Au₂B₃ in P6₃/mmc | PET-OMat-S (machine-learned potential) | cell volume (10 atoms) 120.5 Å³
ZnNiPtCd in I-4m2 | AM05 | cell volume (8 atoms) 114.0 Å³ | volume per atom 14.25 Å³
YPS₄ (yttrium thiophosphate) in C2/m | r2SCAN+rVV10 | cell volume (Z = 4) 595.2 Å³
PtIrB in Fdd2 | r²SCAN | cell volume 600.0 Å³ | number of formula units Z 16